Simulation summary

[r2SCAN meta-GGA] rhombohedral Ca2NBr(11-20) surface (space group R-3m), 5.5 Å thick film: specific surface energy = 1.00 J m-2
[r2SCAN meta-GGA] tetragonal La3Al2O7(103) surface (space group I4/mmm): specific surface energy = 1.30 J m-2
[r2SCAN+rVV10] C8H12Li2N2O13 (space group P21/m), (010) surface, ending in HO2 (out of C2HO2) over 2 H, 2 C (out of C2HO2), O, O, O, 2 C, 3 H, Li2O3N2, 3 H, 2 C, O, O, O and C2HO2: specific surface energy = 0.40 J m-2
[r2SCAN meta-GGA] hexagonal Ta2Ni3Si(11-20) surface (space group P63/mmc): specific surface energy = 2.64 J m-2
[r2SCAN meta-GGA] monoclinic NiMnIn2O6(010) surface (space group P21/c): specific surface energy = 1.52 J m-2
[DFT (PBEsol)] hexagonal TiWN2(10-12) surface (space group P63/mmc): specific surface energy = 1.76 J m-2
[HISS] trigonal Mg2SeTe(11-20) surface (space group P3m1), 11.0 Å thick film (remark: doubtful: it includes the strain energy of another functional's geometry): specific surface energy = 0.37 J m-2
[MACE-MPA-0 (machine-learned potential)] WIr2Al8 (space group Immm), (001) surface, 5.5 Å film: specific surface energy = 1.74 J m-2
[r2SCAN meta-GGA] orthorhombic BaCrS3(100) surface (space group Immm): specific surface energy = 0.24 J m-2
[r2SCAN meta-GGA] orthorhombic ZrAu3(010) surface (space group Pmmn), top layer half a plane of ZrAu, then 2 Au: specific surface energy = 1.40 J m-2
[r2SCAN+rVV10] triclinic PbAl9P9Te2S36(001) surface (space group P1): specific surface energy = 0.15 J m-2
[RPBE] Pd5Sn (space group Cmme), (023) surface: specific surface energy = 0.98 J m-2
[r2SCAN meta-GGA] cubic SrTiO3(100) surface (space group Pm-3m): specific surface energy = 1.19 J m-2
[HSE06 hybrid DFT] tetragonal TaVMo(100) surface (space group P4/nmm), 7.8 Å thick film (remark: doubtful: it includes the strain energy of another functional's geometry): specific surface energy = 2.92 J m-2
[r2SCAN+rVV10] monoclinic FeRhSb6(010) surface (space group C2/m): specific surface energy = 1.00 J m-2
[r2SCAN+rVV10] tetragonal Mg5Pd3(411) surface (space group I4/mcm): specific surface energy = 1.20 J m-2